{"formula": "Y2ScPd", "sg": "P4/mmm", "xc": "r²SCAN", "shortest Y–Pd bond length [angstrom]": 3.02, "shortest Y–Sc bond length [angstrom]": 3.47}
{"formula": "Mo1 Ni3 Pt4", "sg": "I4/mmm", "xc": "r²SCAN", "shortest Ni–Pt bond length [angstrom]": 2.63, "shortest Mo–Pt bond length [angstrom]": 2.68}
{"formula": "Sc2MgGaC", "sg": "P4/mmm", "xc": "r²SCAN", "shortest Mg–C bond length [angstrom]": 2.16, "shortest Sc–C bond length [angstrom]": 2.24, "shortest Sc–Ga bond length [angstrom]": 3.11}
{"formula": "ordered Hg0.5Zn0.5S", "sg": "Pmn21", "xc": "r²SCAN", "shortest Zn–S bond length [angstrom]": 2.32, "shortest Hg–S bond length [angstrom]": 2.54}
{"formula": "CuAu-ordered copper aluminum diselenide", "xc": "r²SCAN+rVV10", "shortest Al–Se bond length [angstrom]": 2.46, "shortest Cu–Se bond length [angstrom]": 2.46}
{"formula": "strontium yttrium oxide", "sg": "Cmcm", "xc": "r²SCAN", "shortest Y–O bond length [angstrom]": 2.20, "shortest Sr–O bond length [angstrom]": 2.44}
{"formula": "F5 Ni1 Sr1", "sg": "P212121", "xc": "r²SCAN+U", "shortest Ni–F bond length [angstrom]": 1.79, "shortest Sr–F bond length [angstrom]": 2.42}
{"formula": "Br8 Cs2 Pu3", "sg": "C2/m", "xc": "r²SCAN+rVV10", "shortest Pu–Br bond length [angstrom]": 2.94, "shortest Cs–Br bond length [angstrom]": 3.45}
{"formula": "Ba1 Li1 Lu1 O3", "sg": "Cmcm", "xc": "r²SCAN", "shortest Li–O bond length [angstrom]": 1.88, "shortest Lu–O bond length [angstrom]": 2.22, "shortest Ba–O bond length [angstrom]": 2.75}
{"formula": "Gd1 O1 Si1", "sg": "R-3m", "xc": "r²SCAN", "shortest Gd–O bond length [angstrom]": 2.28, "d_NN(Si–Si) [angstrom]": 2.41}
{"formula": "In14 Ir7 Zr9", "sg": "Fm-3m", "xc": "r²SCAN", "shortest Zr–Ir bond length [angstrom]": 2.73, "shortest Ir–In bond length [angstrom]": 2.76, "shortest Zr–In bond length [angstrom]": 2.95}
{"formula": "Ni2 Sb1 Sc1", "sg": "P63/mmc", "xc": "r²SCAN", "shortest Ni–Sb bond length [angstrom]": 2.54, "shortest Sc–Ni bond length [angstrom]": 2.75}
{"formula": "Cu1 La2", "sg": "I4/mmm", "xc": "r²SCAN", "shortest La–Cu bond length [angstrom]": 3.15}
{"formula": "Ca2Ag3USe6", "sg": "C2/m", "xc": "r²SCAN+rVV10", "shortest Ag–Se bond length [angstrom]": 2.76, "shortest U–Se bond length [angstrom]": 2.76, "shortest Ca–Se bond length [angstrom]": 2.90}
{"formula": "U3B2C4", "sg": "Immm", "xc": "r²SCAN", "shortest B–C bond length [angstrom]": 1.56, "shortest U–C bond length [angstrom]": 2.34}
{"formula": "C3 Ga1 Nb4", "sg": "P63/mmc", "xc": "r²SCAN", "shortest Nb–C bond length [angstrom]": 2.17, "shortest Nb–Ga bond length [angstrom]": 2.85}